DFT results

r2SCAN+SOC gives vanadium on the tungsten site in tetragonal W$_2$RhCo in I4/mmm, no. 139 (1 in every 16 substituted) a near-Fermi-level density of states (DOS, window half-width ≈ 0.4 eV) of 0.576 states/eV per atom.
HSE06 gives Ag2SiS3 in Cc (at 8 GPa) a computed band gap of 2.72 eV.